KPd6TiS8 in Pm-3
functional: r2SCAN
net magnetic moment: 0.00 μB per formula unit

VAg3 in No. 139
functional: r2SCAN
remark: not the ground state
net magnetic moment: 3.28 μB per formula unit

Tl2TeI6 in P21/c
functional: r²SCAN+rVV10
net magnetic moment: 0.00 μB per formula unit

TlTaN2 in No. 166
functional: r²SCAN+rVV10
net magnetic moment: 0.00 μB per formula unit

Li2ScIn in No. 194
functional: r2SCAN
net magnetic moment: 0.00 μB per formula unit

Ra2N in No. 164
functional: r²SCAN+D4
net magnetic moment: 0.00 μB per formula unit

NiVO(OH)4·H2O in No. 1
functional: PBEsol
net magnetic moment: 0.00 μB per formula unit

LiBeN in R3m
functional: r²SCAN+rVV10
net magnetic moment: 0.00 μB per formula unit

MnPt2Se6 in No. 12
functional: r2SCAN
remark: other calculations of this phase find no net moment
net magnetic moment: 3.00 μB per formula unit

RbK2VO3 in No. 198
functional: r2SCAN
net magnetic moment: 0.00 μB per formula unit

Gd2Au2In in No. 127
functional: HSE06
net magnetic moment: 14.92 μB per formula unit

PrRhTe in No. 109
functional: r2SCAN
remark: 4f moments left out
net magnetic moment: 0.00 μB per formula unit

CaAlO2 in No. 88
functional: r2SCAN
net magnetic moment: 0.00 μB per formula unit

CaIBr in No. 12
functional: r²SCAN+rVV10
net magnetic moment: 0.00 μB per formula unit

OsIn3 in No. 136
functional: r²SCAN+rVV10
net magnetic moment: 0.00 μB per formula unit

TaRuCoCu in No. 47
functional: r2SCAN
remark: other calculations of this phase find no net moment
net magnetic moment: 0.97 μB per formula unit

ZrAl4C4 in No. 164
functional: HSEsol
net magnetic moment: 0.00 μB per formula unit

tetragonal tungsten bronze Ba3Nb5O15
functional: r2SCAN
net magnetic moment: 0.00 μB per formula unit

FeCoPd in No. 107
functional: PBE
remark: another spin order may be lower
net magnetic moment: 4.96 μB per formula unit

Rb2LiAlF6 in No. 225
functional: PBE0
net magnetic moment: 0.00 μB per formula unit

Ba2FeNbO6 in No. 225
functional: LDA
remark: other calculations of this phase find no net moment
net magnetic moment: 4.87 μB per formula unit

LiHf3Se6 in No. 164
functional: r²SCAN+rVV10
net magnetic moment: 0.00 μB per formula unit

Rb2Zn3Te4 in No. 72
functional: HSE06
net magnetic moment: 0.00 μB per formula unit

MnSnGeO6 in No. 163
functional: r²SCAN+U
net magnetic moment: 0.00 μB per formula unit